DFT results

## CuAlTeSe (space group Cc, #9)
r2SCAN results
EFG Vzz (Cu): 0.84 ×10²¹ V/m²
copper electric field gradient (EFG) asymmetry parameter: 0.54
absolute value of the nuclear quadrupole coupling constant of copper: 4.49 MHz
highest nuclear quadrupole resonance frequency of copper: 2.35 MHz
EFG Vzz (Al): -0.195 ×10²¹ V/m²
aluminum electric field gradient (EFG) asymmetry parameter: 0.33

## TaCo2B4 (space group Immm)
HSE06 results
density of states within about 0.2 eV of the Fermi energy: 0.193 states/eV per atom